Task: estimate the r²SCAN+D4 result for Mo$_{7}$S$_{13}$ in No. 31.
Answer: conventional cell volume (Z = 2) 733.6 Å³

Task: estimate the MACE-MPA-0 (machine-learned potential) result for InFe$_{5}$S$_{8}$ in No. 12.
Answer: conventional cell volume (Z = 2) 437.0 Å³

Q: What does r²SCAN+rVV10 give for Sr$_{5}$O$_{4}$ in No. 12?
A: The conventional cell volume is 1428 Å³, the number of atoms in the cell is 72 and the volume per atom is 19.84 Å³.

Task: estimate the PET-OMAD-S (machine-learned potential) result for Hf$_{3}$Zr$_{3}$SiN$_{7}$ in No. 107.
Answer: conventional cell volume 314.1 Å³, number of atoms in the cell 28 and volume per atom 11.22 Å³

Q: What does r²SCAN+rVV10 give for SrPbHfTiO$_{6}$ in No. 47?
A: The conventional cell volume is 129.3 Å³ and the number of formula units Z is 1.

Task: estimate the HISS result for Hf$_{2}$NiAl in No. 25.
Answer: conventional cell volume 69.97 Å³ and number of atoms in the cell 4

Q: What does HSE give for AgBr3 in R-3m?
A: The conventional cell volume (hexagonal axes) is 393.1 Å³, the number of atoms in the cell is 12 and the volume per atom is 32.76 Å³.

Q: What does SevenNet-l3i5 (machine-learned potential) give for delafossite ScAgO$_{2}$?
A: The conventional cell volume (hexagonal axes, 12 atoms) is 170.6 Å³.

Q: What does BEEF-vdW give for In$_{4}$SnSe$_{4}$ in No. 205?
A: The conventional cell volume (Z = 8) is 2285 Å³.

Task: estimate the HSE06+D3(BJ) result for monoclinic As2Se3 in P21/c.
Answer: conventional cell volume 475.1 Å³ and number of atoms in the cell 20

Q: What does GGA-PBEsol give for AgSb$_{2}$ in No. 14?
A: The conventional cell volume (12 atoms) is 344.7 Å³.

Q: What does PET-OMAD-S+D3(BJ) (machine-learned potential) give for ordered InP$_{0.8}$As$_{0.2}$ in No. 119?
A: The conventional cell volume (20 atoms) is 504.1 Å³.

Task: estimate the HSE result for Hf2N2Te in Cmc21.
Answer: conventional cell volume (20 atoms) 441.8 Å³

Task: estimate the r²SCAN result for Ta4CoCu3Al4 in Amm2.
Answer: conventional cell volume (Z = 2) 341.0 Å³

Task: estimate the GGA-PBEsol result for Co$_{3}$NiCu$_{3}$ in No. 44.
Answer: conventional cell volume (14 atoms) 150.9 Å³

Q: What does PBE+D2 give for BP in P63/mmc?
A: The conventional cell volume is 59.85 Å³ and the number of formula units Z is 2.

Task: estimate the r²SCAN result for ScZrCo$_{2}$Al in No. 44.
Answer: conventional cell volume (Z = 2) 159.6 Å³

Q: What does DFT-LDA give for PdAu$_{2}$Cd in No. 123?
A: The conventional cell volume (Z = 1) is 64.80 Å³ and the volume per atom is 16.20 Å³.

Task: estimate the r²SCANh result for Sc$_{2}$GeTe$_{4}$ in No. 12.
Answer: conventional cell volume 419.6 Å³, number of atoms in the cell 14 and volume per atom 29.97 Å³

Task: estimate the rev-vdW-DF2 result for rubidium orthoborate in No. 189.
Answer: conventional cell volume (Z = 1) 385.1 Å³

Task: estimate the r²SCAN result for YVS3 in Pnma.
Answer: conventional cell volume (Z = 4) 385.6 Å³

Q: What does r²SCAN give for NdCrS$_{3}$ in No. 62?
A: The conventional cell volume (20 atoms) is 384.0 Å³ and the volume per atom is 19.20 Å³.

Q: What does GGA-PBEsol give for Sc$_{2}$Au$_{2}$C in No. 166?
A: The conventional cell volume (hexagonal axes, 15 atoms) is 248.7 Å³.

Task: estimate the PET-OMat-S (machine-learned potential) result for rock-salt AlP in Fm-3m.
Answer: conventional cell volume (Z = 4) 129.8 Å³ and volume per atom 16.22 Å³

Task: estimate the rSCAN result for NaLiRaSnSe4 in I-4.
Answer: conventional cell volume 471.7 Å³ and number of atoms in the cell 16

Task: estimate the PET-OMat-S (machine-learned potential) result for tungsten digermanide in No. 139.
Answer: conventional cell volume (6 atoms) 92.68 Å³

Q: What does r²SCAN give for CrVO4-type gallium orthophosphate in No. 63?
A: The conventional cell volume is 247.2 Å³ and the number of atoms in the cell is 24.

Q: What does PET-OMat-S (machine-learned potential) give for HfZnMn in No. 107?
A: The conventional cell volume is 97.03 Å³, the number of formula units Z is 2 and the volume per atom is 16.17 Å³.

Q: What does PET-MAD-S 1.6 (machine-learned potential) give for Cd2SSe in P-4m2?
A: The conventional cell volume is 108.2 Å³ and the number of formula units Z is 1.

Q: What does r²SCAN give for Si3As4 in P-43m?
A: The conventional cell volume (7 atoms) is 151.2 Å³.

Task: estimate the rev-vdW-DF2 result for PbSn$_{4}$SeTe$_{4}$ in No. 139.
Answer: conventional cell volume 659.0 Å³, number of atoms in the cell 20 and volume per atom 32.95 Å³

Task: estimate the r²SCAN result for Cs$_{3}$SrTlSn$_{3}$ in No. 9.
Answer: conventional cell volume (32 atoms) 1449 Å³ and volume per atom 45.28 Å³